At the DFT (r2SCAN) level, chromium plutonium selenide (Cr4PuSe8) (No. 166) shows a band centre from the Fermi level (filled shells, Se 4p) of -2.77 eV. According to DFT (r2SCAN), Zr6RuN (P-1) has an electrons per atom (filled shells, Zr 4d) of 2.9, a band centre from the Fermi level (filled shells, Zr 4d) of -1.78 eV, an electrons per atom (filled shells, Ru 4d) of 7.4, a band centre from the Fermi level (filled shells, Ru 4d) of -2.53 eV, an electrons per atom (filled shells, N 2p) of 4.1 and a band centre from the Fermi level (filled shells, N 2p) of -4.87 eV.